Calculated properties

Formula & Space group & System & Method & Remark & Result \\
\hline
InLiS$_{2}$ & I4$_{1}$/amd, No. 141 & - & DFT-PBEsol & - & electron band mass 0.48 m_e \\
GaMnY$_{3}$S$_{7}$ & P6$_{3}$, No. 173 & for T = 300 K & DFT (r2SCAN) & - & upper cut-off frequency enclosing 50% of the integrated spectral thermal conductivity κ(ω) 42 cm⁻¹; upper cut-off frequency enclosing 90% of the integrated spectral thermal conductivity κ(ω) 98 cm⁻¹ \\
TaTiLaO$_{6}$ & C2, No. 5 & mobile electrons & r2SCAN+SOC & The electrons are so heavy that they may hop rather than move in bands, which the calculation assumes & Seebeck coefficient at 600 K and a carrier concentration of 1e+18 cm⁻³ -814 μV K⁻¹; Seebeck coefficient at 600 K and a carrier concentration of 1e+19 cm⁻³ -615 μV K⁻¹; Seebeck coefficient at 600 K and a carrier concentration of 1e+20 cm⁻³ -417 μV K⁻¹; Seebeck coefficient at 600 K and a carrier concentration of 1e+21 cm⁻³ -221 μV K⁻¹ \\
Sr$_2$CoCu & R3m & - & hybrid DFT (HSE06) & - & net spin moment 0.48 μB/atom \\
Rh$_{6}$NbHf & P4/mmm, No. 123 & - & DFT (r2SCAN) & - & rigidity modulus 146 GPa; Young's modulus (Y) 368 GPa; Poisson ratio 0.26; D$_{calc}$ 12.5 g/cm^3; B 257 GPa; universal anisotropy index A^U 0.34 \\
ZnHf$_{2}$N & R$\bar{3}$m, No. 166 & - & optB88-vdW & - & volume 15.5 Å³ per atom \\
RbEuS$_{2}$O$_{8}$ & C2/c, No. 15 & - & DFT (r2SCAN) & - & opposite-spin valence band edge below the VBM 0.05 eV; opposite-spin CBM relative to the overall CBM 3.99 eV \\
MoCoB & Pnma & - & r2SCAN+SOC & The undoped crystal's own electrons and holes change the coefficient by 10 μV/K or more up to 10²¹ per cm³ at 300 K, up to 10²¹ at 600 K and up to 10²¹ at 900 K, and the second set's often at heavier doping and lower temperature too. Those values hang on the overlap, and on giving electrons and holes the same relaxation time. r2SCAN can close a real gap. HSE06 gives these bands no gap & undoped conductivity σ along lattice vector c divided by scattering time τ at 300 K 64 ×10¹⁸ per Ω m s; undoped conductivity σ along lattice vector c divided by scattering time τ at 600 K 70 ×10¹⁸ per Ω m s; undoped conductivity σ along lattice vector c divided by scattering time τ at 900 K 78 ×10¹⁸ per Ω m s \\
SnZnAs$_{2}$ & R3m, No. 160 & p-type carriers & HSE06+SOC & - & Seebeck coefficient at 300 K and a carrier concentration of 1e+18 cm⁻³ 74 μV K⁻¹; Seebeck coefficient at 300 K and a carrier concentration of 1e+19 cm⁻³ 179 μV K⁻¹; Seebeck coefficient at 300 K and a carrier concentration of 1e+20 cm⁻³ 83 μV K⁻¹; Seebeck coefficient at 300 K and a carrier concentration of 1e+21 cm⁻³ 24 μV K⁻¹ \\
Cu$_{4}$GeO$_{4}$ & Immm, No. 71 & - & DFT (r2SCAN) & - & formation energy -0.84 eV per atom \\
HgCuAgGeSe$_{4}$ & I$\bar{4}$, No. 82 & under biaxial strain of -1% in the (100) plane & DFT (LDA) & - & volume 24.1 Å³ per atom \\
BaZnSi & P-6m2 & - & PET-OMat-S (machine-learned potential) & without LO-TO splitting & highest-frequency Γ mode without LO–TO splitting 250 cm⁻¹ \\
Ga$_{2}$BaGe$_{2}$O$_{8}$ & P2$_{1}$/c, No. 14 & - & DFT (r2SCAN) & - & average on-site IFC (Ba) 88 N/m; average on-site IFC (Ga) 388 N/m; average on-site IFC (Ge) 607 N/m; average on-site IFC (O) 274 N/m \\
coesite (SiO$_{2}$) & - & H interstitial & r2SCAN with HSE06 band edges & - & (+/-) thermodynamic transition level above the valence band edge 4.96 eV; (+/-) thermodynamic transition level below the conduction band edge 2.74 eV \\
Pt$_{2}$PdTeS$_{4}$Se & P1, No. 1 & - & r2SCAN+D3(BJ) & without LO-TO splitting & highest-frequency Γ mode without LO–TO splitting 332 cm⁻¹ \\
TiB$_{2}$(0001) deposited on WB$_{2}$(0001) & - & - & r2SCAN+rVV10 & - & work of separation per unit area 8.44 J/m2; closest atomic contact across the interface 2.36 angstrom; contact potential 1.36 eV \\
GaAu$_{5}$Mg$_{4}$ & P4/mmm, No. 123 & - & DFT (r2SCAN) & - & volume-normalized absorption cross section of a small nanosphere in water (400–700 nm) 7.8 μm²/μm³; volume-normalized absorption cross section of a small nanosphere in water (700–1350 nm) 2.0 μm²/μm³ \\
Ba2MnRuO6 & C2/m & - & r2SCAN+U & - & electron mass parallel to the b-axis 1.8 m_e; m$_{e}$* at 9° from the (100) plane normal 2.8 m_e; electron m* at 9° relative to the c axis 7.3 m_e \\
Al$_{3}$PdLa$_{3}$Si$_{2}$ & P$\bar{6}$2m, No. 189 & - & MS1 & - & volume 21.9 Å³ per atom \\
ordered KAu$_{2}$As$_{0.5}$P$_{0.5}$ & Pc, No. 7 & superlattice with a 2 + 2 repeat & DFT-PBEsol & doubtful: the gap is so narrow that the bands may be inverted & electron band mass 0.26 m_e \\
AlPSe$_{2}$S$_{2}$ & P222, No. 16 & - & r2SCAN+rVV10 & - & DOS effective mass m$_{d}$* of the conduction band 1.4 m_e; electron effective density of states (Nc) at 300 K 4.3e+19 cm^-3; energy separation to the next conduction band 0.46 eV; m$_{h}$ 1.7 m_e; density of states effective mass of holes 1.7 m_e; effective DOS N$_{v}$ (T = 300 K) 5.5e+19 cm^-3 \\
La7In & Fm-3m & - & AM05 & - & volume 32.7 Å³ per atom \\
K2Mg2AsP & P4mm & C on P's site & hybrid DFT (HSE06) & - & (+/0) thermodynamic transition level above the valence band edge 0.21 eV; donor ionization energy (+/0) 2.06 eV; acceptor ionization energy (0/-) 1.20 eV; (0/-) thermodynamic transition level below the conduction band edge 1.07 eV \\
Nb$_{3}$TeI$_{7}$ & P3m1, No. 156 & - & r2SCAN+SOC & The undoped crystal's own electrons and holes change the coefficient by 10 μV/K or more up to 10¹⁹ per cm³ at 600 K and up to 10²⁰ at 900 K, and the second set's often at heavier doping and lower temperature too. Those values, of which some even have their sign reversed, hang on the gap, and on giving electrons and holes the same relaxation time. r2SCAN usually makes a gap too narrow. HSE06 gives these bands a gap of 1.08 eV & ratio of electrical conductivity to relaxation time at 300 K without doping 3.1e-05 ×10¹⁸ per Ω m s; ratio of electrical conductivity to relaxation time at 600 K without doping 0.024 ×10¹⁸ per Ω m s; ratio of electrical conductivity to relaxation time at 900 K without doping 0.25 ×10¹⁸ per Ω m s \\